Computed values

Q: What does r2SCAN give for a-Si0.65B0.21Mg0.14O1.755 (remark: a learned potential made the glass)?
A: The static relative permittivity εr is 4.490.

Q: What does r2SCAN+rVV10 give for amorphous Ge18Se50Te32 (remark: a learned potential made the glass)?
A: The total static dielectric constant is 14.8.

Q: What does r2SCAN give for amorphous Ta68Ge24Te8 oxide (remark: a learned potential made the glass)?
A: The static relative permittivity εr is 16.074.

Task: estimate the r2SCAN result for a-Si0.46Y0.25Al0.23B0.06OxNy (N/(N+O) = 0.3) (remark: a learned potential made the glass).
Answer: static relative permittivity εr 10.2

Task: estimate the r2SCAN result for amorphous Hf79Ba12Al9 oxide (remark: a learned potential made the glass).
Answer: static relative permittivity εr 17.148

Q: What does r2SCAN give for amorphous Ge26Se39S35 (remark: a learned potential made the glass)?
A: The static relative permittivity εr is 6.521.

Q: What does r2SCAN give for a-Zr0.93Al0.07O1.965 (remark: a learned potential made the glass)?
A: The static relative permittivity εr is 23.434.

Task: estimate the r2SCAN result for a-La0.49Zr0.25Al0.15Hf0.11OxNy (N/(N+O) = 0.06) (remark: a learned potential made the glass).
Answer: static relative permittivity εr 21.487